Computed values

Formula, Space group, Method, Result
ilmenite-type nickel titanium trioxide, -, r2SCAN+U, unit cell volume (hexagonal axes) 303.9 Å³; number of atoms in the cell 30
Fe₃IrN, Pm-3m, DFT (PBEsol), unit cell volume 53.11 Å³; number of formula units Z 1; volume per atom 10.62 Å³
In2Te, P-3m1, DFT (r2SCAN), unit cell volume 94.12 Å³; number of formula units Z 1; volume per atom 31.37 Å³
DyFeSi, P4/nmm, DFT (PBEsol), unit cell volume (Z = 2) 101.4 Å³; volume per atom 16.90 Å³
AuAg2Zn, C2/m, SOGGA, unit cell volume 126.4 Å³; number of atoms in the cell 8
Zr₃NbIn₂C₂, P3m1, DFT (PBEsol), unit cell volume 137.9 Å³; number of formula units Z 1
chalcopyrite copper indium disulfide, -, PW91, unit cell volume 349.3 Å³; number of formula units Z 4
Ti₃Mo₂In, P4/mmm, DFT (r2SCAN), unit cell volume 101.6 Å³; number of atoms in the cell 6
ilmenite lithium metaniobate, -, MACE-MPA-0 (machine-learned potential), "unit cell volume (hexagonal axes, Z = 6) 352.4 Å³"
β1-Cu₃Al, -, AM05, unit cell volume (16 atoms) 191.6 Å³
ZnHfS₃, Cmc2₁, r2SCAN+rVV10, unit cell volume (20 atoms) 428.4 Å³
AgHg₂BSe₄, I-4, DFT (r2SCAN), unit cell volume 386.3 Å³; number of atoms in the cell 16; volume per atom 24.14 Å³
NaY₃S₃TeSe, P-6, PET-OMAD-S (machine-learned potential), unit cell volume (Z = 1) 336.7 Å³; volume per atom 37.41 Å³
Li₂HCl, R-3m, vdW-DF-cx, unit cell volume (hexagonal axes) 159.0 Å³; number of formula units Z 3
SnGe3Si6, I-4m2, HISS, unit cell volume 436.7 Å³; number of atoms in the cell 20
Bi₂RuAlO₆, P4/mmm, SevenNet-l3i5 (machine-learned potential), unit cell volume (10 atoms) 117.5 Å³
La₂TeI₂, R-3m, optB86b-vdW, "unit cell volume (hexagonal axes, Z = 3) 571.6 Å³"
Ga₃Al₁₀O₁₇, Cmcm, DFT (r2SCAN), unit cell volume 1258 Å³; number of formula units Z 4
Hf12TlGe4C6Bi, P-6, DFT (r2SCAN), unit cell volume 396.2 Å³; number of atoms in the cell 24
CuPS, Pnma, PET-OMAD-S (machine-learned potential), unit cell volume (12 atoms) 202.5 Å³
Ta₂WAl, P4/mmm, DFT (r2SCAN), unit cell volume 67.11 Å³; number of formula units Z 1; volume per atom 16.78 Å³
W₅Ru₃, P-4m2, hybrid DFT (HSE06), unit cell volume (8 atoms) 120.0 Å³
Cu₄SeO, P-43m, DFT (PBEsol), unit cell volume 101.5 Å³; number of formula units Z 1
Hf₄CN₃, Pm-3m, SCAN, unit cell volume 92.59 Å³; number of formula units Z 1; volume per atom 11.57 Å³
KLiPt, P63/mmc, DFT (r2SCAN), unit cell volume 148.1 Å³; number of atoms in the cell 6; volume per atom 24.69 Å³
Mg₅PdSn, P4/mmm, BLYP, unit cell volume (Z = 1) 157.0 Å³
Cs2NaScF6, Fm-3m, CHGNet 0.3.0 (machine-learned potential), unit cell volume (Z = 4) 727.3 Å³; volume per atom 18.18 Å³
ordered HgTe₀.₅S₀.₅, R-3m, DFT (PBEsol), "unit cell volume (hexagonal axes, 12 atoms) 285.3 Å³; volume per atom 23.77 Å³"
LiMg₆N₄, P-43m, DFT (PBEsol), unit cell volume (Z = 1) 134.6 Å³
Zn2SiO4, R-3, LAK, unit cell volume (hexagonal axes) 1596 Å³; number of formula units Z 18
alpha-titanium, P6₃/mmc, DFT-LDA, unit cell volume 32.09 Å³; number of atoms in the cell 2; volume per atom 16.04 Å³
MgScHfTiO₆, R3, DFT (r2SCAN), "unit cell volume (hexagonal axes, Z = 3) 340.2 Å³; volume per atom 11.34 Å³"